When wurtzite-derived Mg2SbN3 (Cmc21) is calculated with rev-vdW-DF2, the calculated minimum direct energy gap is 1.43 eV.
When GeSi3C3Sn (Pm) is calculated with MS-PBEl, the density of states within about 0.4 eV of the Fermi energy is 0.071 states/eV per atom.
When C4MoSiTi2 (#156) is calculated with DFT (PBEsol), the density of states within about 0.4 eV of the Fermi energy is 0.391 states/eV per atom.
When Cs3F6Y (#139) is calculated with DFT (r2SCAN), the n(Cs 5p) per atom summed over filled states is 5.9, the centre of gravity of the occupied Cs 5p states with respect to the top of the valence band is -5.20 eV, the n(Y 4d) per atom summed over filled states is 1.0, the centre of gravity of the occupied Y 4d states with respect to the top of the valence band is -1.36 eV, the n(F 2p) per atom summed over filled states is 5.7 and the centre of gravity of the occupied F 2p states with respect to the top of the valence band is -0.82 eV.
We ran DFT (r2SCAN) on Au3Y2Zn (#69) and found that its density of states at the Fermi energy including spin-orbit interaction is 0.62 per eV per atom.
When CHf3Si (#63) is calculated with DFT (r2SCAN), the Im ε_inter at ħω = 3 eV is 13 and the Im ε_inter at ħω = 5 eV is 9.4.
We ran r²SCAN and r²SCAN+rVV10 on INSr2 (#166) and found that its largest ωLO among the polar modes is 422 cm⁻¹.
When GaAl4N5 (I4/m) is calculated with HLE17, the calculated Eg is 3.85 eV.
When hole transport in Br3InK (#147) is calculated with r²SCAN+SOC, the thermopower S with 1e+18 carriers/cm³ at 600 K is 692 μV/K, the thermopower S with 1e+19 carriers/cm³ at 600 K is 494 μV/K, the thermopower S with 1e+20 carriers/cm³ at 600 K is 296 μV/K and the thermopower S with 1e+21 carriers/cm³ at 600 K is 101 μV/K.
When BiRh4Y (#216) is calculated with DFT (r2SCAN), the Rh–Rh nearest-neighbor distance is 2.64 Å, the shortest Rh–Bi bond length is 3.11 Å and the shortest Y–Rh bond length is 3.11 Å.
When La2SiO5 (P21/c) is calculated with DFT (r2SCAN), the largest eigenvalue of κ_lat (r2SCAN, phonon BTE, T = 300 K) is 3.65 W m-1 K-1.
We ran DFT (r2SCAN) on AsCuSe2 (#33) and found that its mean Bader basin volume V_Bader of Cu is 14.7 Å^3, its mean Bader basin volume V_Bader of As is 23.6 Å^3 and its mean Bader basin volume V_Bader of Se is 28.3 Å^3.
We ran r²SCAN with HSE06 band edges on a H interstitial (H_i) in AgCuHgS4Si (#82) (at the allowed chemical potentials that minimize its formation energy) (remark: further charges may be stable) and found that its defect formation energy at mid-gap is 1.17 eV.
When hole transport in BiCFO3 (#189) is calculated with r²SCAN+SOC, the thermopower S with 1e+18 carriers/cm³ at 300 K is 773 μV/K, the thermopower S with 1e+19 carriers/cm³ at 300 K is 574 μV/K, the thermopower S with 1e+20 carriers/cm³ at 300 K is 376 μV/K and the thermopower S with 1e+21 carriers/cm³ at 300 K is 177 μV/K.
We ran r²SCAN+SOC on SrPtSn (P4/nmm) and found that its density of states within about 0.2 eV of the Fermi energy is 0.610 states/eV per atom.
When Cu2GeO3 (#9) is calculated with DFT (r2SCAN), the electron m* at 8° relative to the c axis is 0.51 mₑ, the me* along b is 0.72 mₑ and the effective mass of electrons at an angle of 8° to the normal of the (100) plane is 1.1 mₑ.
We ran hybrid DFT (HSE06) on the Zn–vacancy complex (ZnGa–VAs) in CuAu-type In0.5Ga0.5As (chemically ordered alloy) and found that its total magnetic moment in charge state +2 is 0 μB and its total magnetic moment in charge state 0 is 0 μB.
We ran SevenNet-0 (machine-learned potential) on wurtzite InSb (#186) and found that its softest optical mode frequency at q = 0 (negative if unstable) is 37.41 cm⁻¹.
When AuSi3Y2 (#69) is calculated with DFT (r2SCAN), the bulk modulus K is 109 GPa.
When Cu2F8KSn (#2) is calculated with r²SCAN+U, the μ_0M_s is 0.065 T and the P(EF) is -100 %.
We ran DFT (r2SCAN) on TbPt2Ge2 (P4/nmm) and found that its C_abs/V of a small sphere in water (400–700 nm) is 21 μm²/μm³ and its C_abs/V of a small sphere in water (700–1350 nm) is 6.5 μm²/μm³.
We ran DFT (r2SCAN) on CaMg11Rh (#12) and found that its Ca-site Vzz is -0.48 ×10²¹ V/m², its EFG asymmetry parameter η at the Ca site is 0.31, its magnitude of the Ca quadrupole coupling constant is 0.475 MHz, its max. NQR freq. (Ca) is 0.101 MHz, its Rh-site Vzz is -0.66 ×10²¹ V/m² and its EFG asymmetry parameter η at the Rh site is 0.13.
We ran PET-OMat-S (machine-learned potential) on CaFe2O5Y (#123) and found that its cell volume per atom is 12.6 Å³/atom.
We ran HSEsol on AuCl3 (#14) (uniaxially strained by -1.5% along [100]) and found that its calculated smallest valence-to-conduction band gap at the same k-point is 2.636 eV.